HSE run on a-SiO₂, interstitial Br, mean value for the sites sampled (remark: this method failed its lab check; a learned potential made the glass; HSE06 spreads holes too much in silica) finished: (+1/0) donor level above the valence band = 1.79 eV, (+1/0) donor level below the conduction band = 5.70 eV, (0/-1) acceptor level above the valence band = 3.98 eV, (0/-1) acceptor level below the conduction band = 3.51 eV
r²SCAN run on bixbyite In2O3 [Ia-3], O vacancy finished: (+2/+1) double donor level above the valence band = 1.69 eV
r2SCAN with HSE06 band edges run on YZnAsO [P4/nmm, no. 129], missing O atom (remark: further charges may be stable) finished: (+2/+1) double donor level above the valence band = 0.33 eV, (+2/+1) double donor level below the conduction band = 1.46 eV, (+1/0) donor level above the valence band = 1.09 eV, (+1/0) donor level below the conduction band = 0.70 eV
r2SCAN+rVV10 with HSE06 band edges run on Cd4BeSe5 [I-4], interstitial Se finished: (+2/+1) double donor level above the valence band = 0.20 eV, (+2/+1) double donor level below the conduction band = 1.78 eV, (+1/0) donor level above the valence band = 0.47 eV, (+1/0) donor level below the conduction band = 1.50 eV